Compound	Symmetry	Case	Method	Remark	Result
cubic CdSe (cadmium selenide)	Fm-3m	-1.5% [001] uniaxial strain	DFT-r2SCAN	-	density of states within about 0.2 eV of the Fermi energy 0.168 states/eV per atom; average vF 3.129 10⁵ m/s; strain-induced change in total energy 1.810 meV/atom; uniaxial stress (tension positive) -1.566 GPa
Cs2RbAuF6	Fm-3m	-	vdW-DF-cx	doubtful: a missing or small moment may come from starting with too little spin, or none	density of states within about 0.2 eV of the Fermi energy 1.000 states/eV per atom
Ti4MoCo3	P4/mmm	-	DFT-HSE06	-	density of states within about 0.2 eV of the Fermi energy 0.638 states/eV per atom; second-order elastic constant C11 206.0 GPa; second-order elastic constant C12 278.9 GPa; second-order elastic constant C13 92.75 GPa; second-order elastic constant C33 360.5 GPa; second-order elastic constant C44 49.76 GPa
tetragonal Pt4RuW5(101) slab	P4/mmm	10.8-Å-thick slab	DFT-HSE06	-	density of states within about 0.2 eV of the Fermi energy 0.671 states/eV per atom
orthorhombic Ir2MgGe2	Pmmn	-	r2SCAN+rVV10+SOC	-	density of states within about 0.2 eV of the Fermi energy 0.300 states/eV per atom
Zr3ZnN	Cmcm	(110) surface, 9.5 Å film	DFT-HSE06	-	density of states within about 0.2 eV of the Fermi energy 0.608 states/eV per atom
cubic GaNiP	F-43m	-	r2SCAN-L	-	density of states within about 0.2 eV of the Fermi energy 0.303 states/eV per atom; average vF 5.989 10⁵ m/s
cubic GaCo2Ge	Fm-3m	+1.5% [111] uniaxial strain	SCAN+rVV10	-	density of states within about 0.2 eV of the Fermi energy 0.323 states/eV per atom; average vF 6.140 10⁵ m/s; spin polarization near the Fermi level 18.69 %; largest local magnetic moment (spin contribution) 0.824 μB
SnAg3	-	(0001)-oriented film, thickness t ≈ 7 Å	PBEsol+D3	doubtful	density of states within about 0.2 eV of the Fermi energy 0.326 states/eV per atom
rhombohedral In2Te	R-3m	under an applied pressure of 4 GPa	DFT-r2SCAN	-	density of states within about 0.2 eV of the Fermi energy 0.316 states/eV per atom
orthorhombic GaAuZr2	Cmmm	-	MS-PBEl	-	density of states within about 0.2 eV of the Fermi energy 0.764 states/eV per atom; average vF 4.462 10⁵ m/s
trigonal WVCN	P3m1	-	DFT-HSE06	-	density of states within about 0.2 eV of the Fermi energy 0.084 states/eV per atom
V2Pt3	Immm	-	SCAN+rVV10	-	density of states within about 0.2 eV of the Fermi energy 0.771 states/eV per atom
rhombohedral Cu5Rh(10-10) slab	R32	5.1-Å-thick slab	DFT-PBEsol	-	density of states within about 0.2 eV of the Fermi energy 0.647 states/eV per atom
tetragonal AlFeGe(001) slab	P4/nmm	16.4-Å-thick slab	r2SCAN+rVV10	-	density of states within about 0.2 eV of the Fermi energy 0.484 states/eV per atom
hexagonal InRuMg2	P63/mmc	-	DFT-PBEsol	-	density of states within about 0.2 eV of the Fermi energy 0.535 states/eV per atom; shear modulus (VRH average) 31.12 GPa; Young's modulus (Voigt–Reuss–Hill average) 83.28 GPa; second-order elastic constant C11 150.3 GPa; second-order elastic constant C12 104.6 GPa; second-order elastic constant C13 34.33 GPa
Ru2Cu	I4/mmm	on the lattice of Ru2Pt	DFT (LDA)	-	density of states within about 0.2 eV of the Fermi energy 0.931 states/eV per atom; average vF 4.681 10⁵ m/s
Sn2Ag2Ba3	-	(001)-oriented film, ~8 Å thick, indexed on the ordered crystal's axes, outermost Sn replaced by Si	DFT-HSE06	-	density of states within about 0.2 eV of the Fermi energy 0.472 states/eV per atom
orthorhombic AuPd	Pmma	-	DFT (LDA)	-	density of states within about 0.2 eV of the Fermi energy 0.722 states/eV per atom; average vF 3.997 10⁵ m/s
full-Heusler Co2FeGe	-	uniaxial ε_[111] = +1.6%, ε⊥ = 0	DFT-r2SCAN	-	density of states within about 0.2 eV of the Fermi energy 0.155 states/eV per atom; average vF 9.790 10⁵ m/s; spin polarization near the Fermi level 98.78 %; largest local magnetic moment (spin contribution) 3.150 μB; strain-induced change in total energy 3.403 meV/atom; uniaxial stress (tension positive) 5.732 GPa
tetragonal Ga2Ag2La	I4/mmm	-	r2SCAN+SOC	-	density of states within about 0.2 eV of the Fermi energy 0.496 states/eV per atom
Zr5Si	R32	-	DFT-PBEsol	-	density of states within about 0.2 eV of the Fermi energy 0.998 states/eV per atom
tetragonal ScCaSe2	P4/mmm	with the lattice vectors of CaYSe2	DFT-r2SCAN	-	density of states within about 0.2 eV of the Fermi energy 0.484 states/eV per atom; average vF 4.912 10⁵ m/s
rock-salt indium phosphide	-	+1% biaxial strain in (110), no Poisson relaxation	DFT-PBEsol	-	density of states within about 0.2 eV of the Fermi energy 0.544 states/eV per atom; average vF 7.380 10⁵ m/s; strain-induced change in total energy 2.526 meV/atom; mean biaxial stress (tension positive) 1.898 GPa